Simulation summary

Calculations on AcMn2P2 (I4/mmm) with DFT-r2SCAN yield a total magnetic moment of 0.00 μB per formula unit. With DFT-PBEsol, we obtain for B2 GdCd a total magnetic moment of 7.58 μB/formula unit. With DFT-HSE06, we obtain for Zn2InPN4 (I-4) a magnetic moment of 0.00 μB/formula unit. Calculations on NaPb2Br5 (I4/mcm) with r2SCAN+rVV10 yield a net magnetic moment of 0.00 μB/formula unit. Calculations on tetragonal Sr2Cu2MgO2S2 (I4/mmm, no. 139) with DFT-HSE06 yield a magnetic moment of 0.00 μB per formula unit. Calculations on hexagonal ZrCoGa (P-62m, no. 189) with DFT-r2SCAN yield a magnetic moment of 0.00 μB/formula unit. Calculations on orthorhombic CaPtP (Pmc2_1, no. 26) with r2SCAN+rVV10 yield a net moment per formula unit of 0.00 μB. With DFT-r2SCAN, we obtain for Zr5Au2O (I4/mmm) a magnetic moment per formula unit of 0.00 μB. Calculations on Sc8MgC4 (C2/m) with DFT-r2SCAN yield a magnetic moment per formula unit of 1.38 μB. With DFT-r2SCAN, we obtain for WFe3 (Immm) a total magnetic moment of 6.19 μB/formula unit. With DFT-r2SCAN, we obtain for monoclinic Cs2Sn5Xe3S10 (C2/m, no. 12) a total spin moment of 0.00 μB per formula unit. Calculations on VMnRuCo (F-43m) with DFT-PBEsol yield a total magnetization per formula unit of 4.68 μB. Calculations on Fe2As (P4/nmm) with DFT-PBE (remark: other calculations of this phase find no net moment) yield a net moment per formula unit of 3.18 μB. With DFT-HSE06, we obtain for Ti8Sn15WO48 (Cmm2) (remark: the magnetic order is undecided) a net moment of 0.00 μB/formula unit. With DFT-r2SCAN, we obtain for CoSn2 (I4/mcm) a total magnetic moment of 0.00 μB/formula unit. With DFT-r2SCAN, we obtain for monoclinic YMoSe3 (C2/m, no. 12) a total spin moment of 0.00 μB per formula unit. Calculations on trigonal Ba3MgFe2O9 (P-3m1, no. 164) with DFT-HSE06 yield a total magnetic moment of 0.00 μB per formula unit. Calculations on rhombohedral RuCo (R-3m, no. 166) with DFT-PBEsol (remark: not the ground state; doubtful) yield a net magnetic moment of 0.56 μB per formula unit. Calculations on cubic Mg2Sn3Se5S3 (P2_13, no. 198) with r2SCAN+rVV10 yield a magnetic moment of 0.00 μB per formula unit. Calculations on TlSe-type thallium indium diselenide with r2SCAN+rVV10 yield a magnetic moment of 0.00 μB per formula unit. With DFT (LDA), we obtain for MnNi2Au (Pmm2) (remark: another spin order may be lower) a magnetic moment per formula unit of 4.63 μB. Calculations on hexagonal Sc5Sn3 (P6_3/mcm, no. 193) with LAK yield a net moment per formula unit of 0.00 μB. With DFT-r2SCAN, we obtain for pyrite-type iridium ditelluride a net magnetic moment of 0.00 μB/formula unit. With DFT-r2SCAN, we obtain for α-magnesium sesquicarbide a magnetic moment of 0.00 μB/formula unit. Calculations on NaAs4O6Br (P6/mmm) with r2SCAN+rVV10 yield a net magnetic moment of 0.00 μB per formula unit. Calculations on cubic Co2MnIn (Fm-3m, no. 225) with DFT (LDA) (remark: other calculations of this phase find no net moment) yield a net magnetic moment of 4.17 μB/formula unit. With DFT-r2SCAN, we obtain for cubic Y4P3Se (Pm-3m, no. 221) a magnetic moment per formula unit of 0.00 μB. With DFT-r2SCAN, we obtain for tetragonal MnAl2Si (P4/nmm, no. 129) a magnetic moment of 0.00 μB/formula unit. Calculations on cubic SRO (Pm-3m, no. 221) with LDA+SOC yield a net moment per formula unit of 1.15 μB. With DFT-PBE, we obtain for monoclinic Mn3Sb4 (C2/m, no. 12) a total spin moment of 8.04 μB per formula unit. Calculations on orthorhombic La2AcBC2N (Cmcm, no. 63) with DFT-r2SCAN yield a net moment of 0.00 μB/formula unit. Calculations on CaZn2O3 (Cmc21) with DFT-HSE06 yield a magnetic moment of 0.00 μB per formula unit.